P3Sc4Se (#65) by r2SCAN+rVV10 → unit cell volume (16 atoms) 303.8 Å³, volume per atom 18.99 Å³
SrMg6In4 (P-6m2) by r2SCAN+rVV10 → volume of the unit cell (11 atoms) 275.7 Å³
C3CrMn4 (#63) by DFT-r2SCAN → unit cell volume 315.5 Å³, number of atoms in the cell 32, volume per atom 9.860 Å³
Ag4Hf4ScY3 (#8) by DFT-PBEsol → volume of the conventional unit cell 522.1 Å³, number of formula units Z 2
InAlGa2P4 (Cm) by GFN1-xTB (tight binding) → unit cell volume (16 atoms) 366.6 Å³
NaAu3Ga2 (P6/mmm) by DFT-PBE → conventional cell volume 123.1 Å³, number of atoms in the cell 6
Bi4O9Sm2 (#3) by DFT-r2SCAN → cell volume V 240.6 Å³, number of formula units Z 1, volume per atom 16.04 Å³
Au2S2Se2SnSr (#5) by DFT-PBEsol → cell volume (16 atoms) 416.5 Å³
PbGe2SiS5 (Cm) by DFT-PBE → cell volume V (18 atoms) 413.7 Å³, volume per atom 22.98 Å³
SrBr2·6H2O (#150) by r2SCAN+rVV10 → cell volume V 233.9 Å³, number of formula units Z 1
As6BaPt4 (#15) by DFT-r2SCAN → cell volume (44 atoms) 885.7 Å³
ZnCdSn2O6 (R3) by DFT-PBEsol → unit-cell volume (hexagonal axes) 356.5 Å³, number of atoms in the cell 30